{"formula": "La2FeTiAsN3", "sg": "P4/nmm", "case": "double counting: fixed, bands: pbesol, kelvin: 600", "xc": "PBEsol+DMFT at 600 K with a fixed double counting, paramagnetic", "gap in the paramagnetic DMFT spectral function [eV]": 0.0, "largest long-lived local moment along one axis in paramagnetic DMFT [μ_B]": 1.23, "largest DMFT instantaneous on-site magnetic moment (z component) [μ_B]": 2.17}
{"formula": "triclinic V₂B₂O₅", "sg": "P-1, No. 2", "case": "double counting: following, bands: pbesol, kelvin: 600", "xc": "PBEsol+DMFT at 600 K, paramagnetic", "gap in the paramagnetic DMFT spectral function [eV]": 3.4, "largest long-lived local moment along one axis in paramagnetic DMFT [μ_B]": 2.95, "largest DMFT instantaneous on-site magnetic moment (z component) [μ_B]": 3.01}
{"formula": "cubic TiNbVAl", "sg": "F-43m, No. 216", "case": "double counting: fixed, bands: r2scan, kelvin: 600", "xc": "r2SCAN+DMFT at 600 K with a fixed double counting, paramagnetic", "gap in the paramagnetic DMFT spectral function [eV]": 0.0, "DMFT mass enhancement": 1.26, "linear specific-heat coefficient γ (DMFT, per f.u.) [mJ/(mol K²)]": 12.6, "largest long-lived local moment along one axis in paramagnetic DMFT [μ_B]": 0.40, "largest DMFT instantaneous on-site magnetic moment (z component) [μ_B]": 1.94}
{"formula": "cubic Fe₂TiAl", "sg": "Fm-3m, No. 225", "case": "double counting: fixed, bands: pbesol, kelvin: 600", "xc": "PBEsol+DMFT at 600 K with a fixed double counting, paramagnetic", "gap in the paramagnetic DMFT spectral function [eV]": 0.0, "DMFT mass enhancement": 1.51, "linear specific-heat coefficient γ (DMFT, per f.u.) [mJ/(mol K²)]": 20.4, "largest long-lived local moment along one axis in paramagnetic DMFT [μ_B]": 0.42, "largest DMFT instantaneous on-site magnetic moment (z component) [μ_B]": 1.73}
{"formula": "hexagonal Cr₈Ga₄CN₃", "sg": "P6₃/mmc, No. 194", "case": "double counting: fixed, bands: pbesol, kelvin: 600", "xc": "PBEsol+DMFT at 600 K with a fixed double counting, paramagnetic", "gap in the paramagnetic DMFT spectral function [eV]": 0.0, "long-time μ_loc (DMFT) [μ_B]": 2.11, "DMFT local moment μ_loc (instantaneous) [μ_B]": 2.78}
{"formula": "BaSrHfFePN2H", "sg": "P4/nmm", "case": "double counting: fixed, bands: r2scan, kelvin: 600", "xc": "r2SCAN+DMFT at 600 K with a fixed double counting, paramagnetic", "gap in the paramagnetic DMFT spectral function [eV]": 0.0, "largest long-lived local moment along one axis in paramagnetic DMFT [μ_B]": 1.21, "largest DMFT instantaneous on-site magnetic moment (z component) [μ_B]": 2.16}
{"formula": "tetragonal Co₆RhPt", "sg": "P4/mmm, No. 123", "xc": "PBEsol+DMFT at 600 K with a fixed double counting, paramagnetic", "gap in the paramagnetic DMFT spectral function [eV]": 0.0, "DMFT mass enhancement": 2.30, "linear specific-heat coefficient γ (DMFT, per f.u.) [mJ/(mol K²)]": 114.3, "largest DMFT instantaneous on-site magnetic moment (z component) [μ_B]": 1.70, "largest long-lived local moment along one axis in paramagnetic DMFT [μ_B]": 0.95}
{"formula": "tetragonal LaTh₃Fe₈Ge₈", "sg": "P4/mmm, No. 123", "case": "double counting: fixed, bands: pbesol, kelvin: 600", "xc": "PBEsol+DMFT at 600 K with a fixed double counting, paramagnetic", "gap in the paramagnetic DMFT spectral function [eV]": 0.0, "DMFT mass enhancement": 2.99, "linear specific-heat coefficient γ (DMFT, per f.u.) [mJ/(mol K²)]": 211.3, "largest long-lived local moment along one axis in paramagnetic DMFT [μ_B]": 1.54, "largest DMFT instantaneous on-site magnetic moment (z component) [μ_B]": 2.24}
{"formula": "cubic Ti₃Mn₂CuO", "sg": "Fd-3m, No. 227", "case": "double counting: fixed, bands: pbesol, kelvin: 600", "xc": "PBEsol+DMFT at 600 K with a fixed double counting, paramagnetic", "gap in the paramagnetic DMFT spectral function [eV]": 0.0, "DMFT mass enhancement": 2.59, "linear specific-heat coefficient γ (DMFT, per f.u.) [mJ/(mol K²)]": 42.9, "long-time μ_loc (DMFT) [μ_B]": 1.91, "DMFT local moment μ_loc (instantaneous) [μ_B]": 2.74}
{"formula": "hexagonal ZrTiVMn₃", "sg": "P6₃mc, No. 186", "case": "double counting: fixed, bands: pbesol, kelvin: 600", "xc": "PBEsol+DMFT at 600 K with a fixed double counting, paramagnetic", "gap in the paramagnetic DMFT spectral function [eV]": 0.0, "DMFT mass enhancement": 1.83, "linear specific-heat coefficient γ (DMFT, per f.u.) [mJ/(mol K²)]": 39.2, "largest long-lived local moment along one axis in paramagnetic DMFT [μ_B]": 0.91, "largest DMFT instantaneous on-site magnetic moment (z component) [μ_B]": 2.30}
{"formula": "orthorhombic Ti₄MnInGaAl", "sg": "Pmmm, No. 47", "case": "j: 0.57, double counting: fixed, bands: pbesol, kelvin: 600", "xc": "PBEsol+DMFT at 600 K with J = 0.57 eV and a fixed double counting, paramagnetic", "gap in the paramagnetic DMFT spectral function [eV]": 0.0, "DMFT mass enhancement": 1.59, "linear specific-heat coefficient γ (DMFT, per f.u.) [mJ/(mol K²)]": 53.1, "largest long-lived local moment along one axis in paramagnetic DMFT [μ_B]": 1.18, "largest DMFT instantaneous on-site magnetic moment (z component) [μ_B]": 2.21}
{"formula": "Ti15MnC8", "sg": "R3m", "case": "double counting: fixed, bands: r2scan, kelvin: 600", "xc": "r2SCAN+DMFT at 600 K with a fixed double counting, paramagnetic", "gap in the paramagnetic DMFT spectral function [eV]": 0.0, "DMFT mass enhancement": 1.23, "largest long-lived local moment along one axis in paramagnetic DMFT [μ_B]": 0.70, "largest DMFT instantaneous on-site magnetic moment (z component) [μ_B]": 2.09}